Calculated properties

- gallium ruthenium oxide (GaRuO4) (No. 109): DFT (r2SCAN) site magnetic moment (max.) 1.40 μ_B, net magnetization 0.00 T, energy advantage of parallel spin alignment over the best alternative arrangement -149 meV per magnetic atom